First-principles data

At the HSE06+D3 level, AgNbO3 (silver niobium oxide) (Pbcm, no. 57) shows an E_f of -1.91 eV atom⁻¹.
According to DFT-r2SCAN, BaMgAsH (P3m1, no. 156) has an E_f of -1.00 eV atom⁻¹.
At the DFT-r2SCAN level, Rb2GeS3 (C2/m) shows an E_f of -1.12 eV atom⁻¹.
According to DFT-r2SCAN, TaNi3 (P2_1/m, no. 11) has an E_f of -0.34 eV atom⁻¹.